WAl₂N₄ [P4₁22] by DFT (r2SCAN) → V/N 10.3 Å³ per atom
UInNaCl₆ [P3̄1c] by r2SCAN+U → magnetization M 0.22 μB per atom
HgAg₂SiSe₂S₂ [C2], CB electrons by r2SCAN with spin–orbit coupling (remark: The undoped crystal's own electrons and holes change the coefficient by 10 μV/K or more up to 10¹⁸ per cm³ at 900 K, and the second set's often at heavier doping and lower temperature too. Those values hang on the gap, and on giving electrons and holes the same relaxation time. r2SCAN usually makes a gap too narrow. HSE06 gives these bands a gap of 1.25 eV) → S at carrier concentration 1e+18 cm⁻³ and T = 900 K -310 μV K⁻¹, S at carrier concentration 1e+19 cm⁻³ and T = 900 K -239 μV K⁻¹, S at carrier concentration 1e+20 cm⁻³ and T = 900 K -116 μV K⁻¹
Bi₂GaNi₇As₂ [I4/mmm] by DFT (r2SCAN) → Ni 3d projected DOS at the Fermi level (states/eV per Ni atom) 0.35, Ga 4s projected DOS at the Fermi level (states/eV per Ga atom) 0.046, Ga 4p projected DOS at the Fermi level (states/eV per Ga atom) 0.091, Bi 6s projected DOS at the Fermi level (states/eV per Bi atom) 0.052, Bi 6p projected DOS at the Fermi level (states/eV per Bi atom) 0.39, As 4s projected DOS at the Fermi level (states/eV per As atom) 0.015
Ni₁₂BaB₆ [R3̄m] by DFT (r2SCAN) → Ba phonon band center 111 1/cm, Ni phonon band center 220 1/cm, B phonon band center 490 1/cm
amorphous 76.7SiO₂·11.1B₂O₃·12.2ZnO by r2SCAN with HSE06's shift (remark: a learned potential made the glass) → calculated Tauc gap 6.186 eV, n (λ = 633 nm) 1.482
Ge3As2Se6 [R-3m] by HSE06+D3 → formation energy -0.16 eV/atom
CdMgSi₂As₄ [I4̄], CB electrons by r2SCAN with spin–orbit coupling → maximum PF/τ at 300 K with a Seebeck coefficient of at least 100 μV/K in magnitude 3.9 ×10¹⁰ W/(m K² s), maximum PF/τ at 600 K with a Seebeck coefficient of at least 100 μV/K in magnitude 43 ×10¹⁰ W/(m K² s)